Computed values

Compound, Space group, Functional, Hole mobility calculated with full matrix elements [cm² V⁻¹ s⁻¹]
CaGeF6, R-3, "full matrix elements in PBEsol, on HSE06's bands", 0.0